Cu$_{6}$NbVTe$_{8}$ (P$\bar{4}$2m), Nb$_{\mathrm{Cu}}$, lattice site 2e (0.5, 0, 0), growth environment where the defect forms most readily by r2SCAN+rVV10 with HSE06 band edges (remark: further charges may be stable) => E$_{form}$ at the VBM (q = +1) 2.20 eV, E$_{form}$ at the VBM (q = 0) 2.74 eV, E$_{form}$ at the VBM (q = -1) 3.90 eV
LiGeBO$_{4}$ (I$\bar{4}$), Ge$_{\mathrm{Li}}$, at the defect's most favorable μ limit by r2SCAN with HSE06 band edges (remark: further charges may be stable) => E$_{form}$ at the VBM (q = +3) -5.52 eV, E$_{form}$ at the VBM (q = +2) -3.25 eV, E$_{form}$ at the VBM (q = +1) -1.04 eV, E$_{form}$ at the VBM (q = 0) 4.39 eV, E$_{form}$ at the VBM (q = -1) 8.55 eV
BiCuOSe (P4/nmm), Bi vacancy, in the growth that favours it most by r2SCAN with HSE06 band edges => E$_{form}$ at the VBM (q = 0) 1.75 eV, E$_{form}$ at the VBM (q = -1) 1.75 eV, E$_{form}$ at the VBM (q = -2) 1.75 eV, E$_{form}$ at the VBM (q = -3) 1.76 eV
NaVO$_{2}$F$_{2}$ (P2$_{1}$), O$_{\mathrm{F}}$, Wyckoff 2a (0.12, 1.0, 0.89), at the chemical potential limit that most favors the defect by r2SCAN with HSE06 band edges => E$_{form}$ at the VBM (q = +3) -1.78 eV, E$_{form}$ at the VBM (q = +2) -1.39 eV, E$_{form}$ at the VBM (q = +1) -0.52 eV, E$_{form}$ at the VBM (q = 0) 1.91 eV, E$_{form}$ at the VBM (q = -1) 3.48 eV
TiSnO$_{4}$ (I4$_{1}$md), Sb$_{\mathrm{Sn}}$, at the defect's most favorable μ limit by r2SCAN with HSE06 band edges => E$_{form}$ at the VBM (q = +1) -3.00 eV, E$_{form}$ at the VBM (q = -1) 3.55 eV
AcSF (P4/nmm), interstitial H, in the growth that favours it most by r2SCAN with HSE06 band edges => E$_{form}$ at the VBM (q = +1) -0.33 eV, E$_{form}$ at the VBM (q = -1) 4.88 eV
RbCu$_{2}$VS$_{4}$ (Ama2), N$_{\mathrm{S}}$, 4b (0.25 0.3 0.51), allowed μ$_{i}$ giving the lowest defect E$_{form}$ by r2SCAN with HSE06 band edges => E$_{form}$ at the VBM (q = +1) 2.94 eV, E$_{form}$ at the VBM (q = 0) 2.23 eV, E$_{form}$ at the VBM (q = -1) 3.02 eV
pyrochlore lanthanum zirconium oxide, Al$_{\mathrm{Zr}}$, at the defect's most favorable μ limit by r2SCAN with HSE06 band edges => E$_{form}$ at the VBM (q = +3) -1.02 eV, E$_{form}$ at the VBM (q = -1) 3.75 eV
SrMgSbF (P4/nmm), Nd$_{\mathrm{Sr}}$, at the defect's most favorable μ limit by r2SCAN with HSE06 band edges (remark: further charges may be stable) => E$_{form}$ at the VBM (q = +1) -0.40 eV, E$_{form}$ at the VBM (q = 0) 0.97 eV
Hg3CdS4 (I-42m), Li on Hg's site, site 4d at 0 0.5 0.25, in the growth that favours it most by r2SCAN+rVV10 with HSE06 band edges => E$_{form}$ at the VBM (q = +1) 0.45 eV, E$_{form}$ at the VBM (q = -1) 0.83 eV
Ca7NbSi4O17F (Pc), Ca vacancy, site 2a at 0 0.12 0, in the growth that favours it most by r2SCAN with HSE06 band edges => E$_{form}$ at the VBM (q = +1) 2.82 eV, E$_{form}$ at the VBM (q = -1) 4.54 eV, E$_{form}$ at the VBM (q = -2) 6.71 eV
GaAl2P3 (Cc), P on Al's site, site 4a at 0.5 0.08 0.5, in the growth that favours it most by r2SCAN with HSE06 band edges => E$_{form}$ at the VBM (q = +2) -0.64 eV, E$_{form}$ at the VBM (q = +1) 0.63 eV, E$_{form}$ at the VBM (q = 0) 2.14 eV, E$_{form}$ at the VBM (q = -1) 4.33 eV, E$_{form}$ at the VBM (q = -2) 6.96 eV
MgZnTe$_{2}$ (P$\bar{4}$m2), Tb$_{\mathrm{Zn}}$, at the defect's most favorable μ limit by r2SCAN+rVV10 with HSE06 band edges (remark: further charges may be stable) => E$_{form}$ at the VBM (q = +1) -0.11 eV, E$_{form}$ at the VBM (q = 0) 2.21 eV, E$_{form}$ at the VBM (q = -1) 5.08 eV
Ca$_{2}$MgAs$_{2}$ (Cmc2$_{1}$), Mg$_{\mathrm{i}}$, at the defect's most favorable μ limit by r2SCAN+rVV10 with HSE06 band edges (remark: further charges may be stable) => E$_{form}$ at the VBM (q = +2) -1.61 eV, E$_{form}$ at the VBM (q = +1) 0.20 eV, E$_{form}$ at the VBM (q = 0) 2.07 eV
AgHg$_{2}$GaS$_{4}$ (I$\bar{4}$2m), Nd$_{\mathrm{Hg}}$, at the defect's most favorable μ limit by r2SCAN with HSE06 band edges => E$_{form}$ at the VBM (q = +1) 0.04 eV, E$_{form}$ at the VBM (q = 0) 1.22 eV
tetragonal zircon bismuth orthovanadate (I4$_{1}$/amd), Fe$_{\mathrm{V}}$, at the defect's most favorable μ limit by r2SCAN with HSE06 band edges (remark: further charges may be stable) => E$_{form}$ at the VBM (q = +2) 0.06 eV, E$_{form}$ at the VBM (q = +1) 0.25 eV, E$_{form}$ at the VBM (q = 0) 1.65 eV, E$_{form}$ at the VBM (q = -1) 3.12 eV, E$_{form}$ at the VBM (q = -2) 4.39 eV